{"compound": "CsAgHfTe2S", "space_group": "P21/m", "system": "elements: metals", "method": "r²SCAN+rVV10", "remark": "another defect is cheaper", "lowest formation energy of an A_B + B_A antisite defect pair [eV]": 1.88}
{"compound": "Cu4HfTe4", "space_group": "I-42m", "system": "elements: metals", "method": "r²SCAN", "remark": "another defect is cheaper", "lowest formation energy of an A_B + B_A antisite defect pair [eV]": 2.37}
{"compound": "B2 NiAl", "space_group": "Pm-3m", "system": "elements: metals", "method": "r²SCAN", "lowest formation energy of an A_B + B_A antisite defect pair [eV]": 2.38}
{"compound": "ZrFeCo", "space_group": "Imma", "method": "r²SCAN", "lowest formation energy of an A_B + B_A antisite defect pair [eV]": 0.14}
{"compound": "Fe2AlB2", "space_group": "Pbam", "method": "r²SCAN", "lowest formation energy of an A_B + B_A antisite defect pair [eV]": 2.11}
{"compound": "BaMg2Bi2", "space_group": "P-3m1", "system": "elements: metals", "method": "r²SCAN+rVV10", "lowest formation energy of an A_B + B_A antisite defect pair [eV]": 2.99}
{"compound": "K2AuBi", "space_group": "Cmcm", "system": "elements: metals", "method": "r²SCAN", "lowest formation energy of an A_B + B_A antisite defect pair [eV]": 0.96}
{"compound": "Mn4Co5Si4", "space_group": "P-43m", "system": "elements: metals", "method": "r²SCAN", "lowest formation energy of an A_B + B_A antisite defect pair [eV]": 0.80}